{"compound": "orthorhombic LiMnCrO₄", "space_group": "#74", "method": "r2SCAN+U", "3d orbital population per Mn atom (occupied states)": 4.8, "occupied Mn 3d band center relative to the valence band maximum [eV]": -4.70, "3d orbital population per Cr atom (occupied states)": 4.1, "occupied Cr 3d band center relative to the valence band maximum [eV]": -2.14, "2p orbital population per O atom (occupied states)": 5.0, "occupied O 2p band center relative to the valence band maximum [eV]": -3.62}
{"compound": "monoclinic NaZn(CO₃)(OH)", "space_group": "#7", "system": "n-type conduction", "method": "r2SCAN with spin–orbit coupling", "peak relaxation-time-normalized power factor at 300 K [×10¹⁰ W/(m K² s)]": 3.0, "peak relaxation-time-normalized power factor at 600 K [×10¹⁰ W/(m K² s)]": 8.4, "peak relaxation-time-normalized power factor at 900 K [×10¹⁰ W/(m K² s)]": 15}